Crystal, Space group, Method, Result
hexagonal Mg(0001) grown on cubic BP(110), -, r2SCAN+rVV10, closest atomic contact across the interface 2.34 Å; interface dipole barrier -1.55 eV
C8H10MnN12, P-1, r2SCAN+rVV10, mean Mn on-site force constant 119 N/m; mean C on-site force constant 818 N/m; mean N on-site force constant 684 N/m; mean H on-site force constant 242 N/m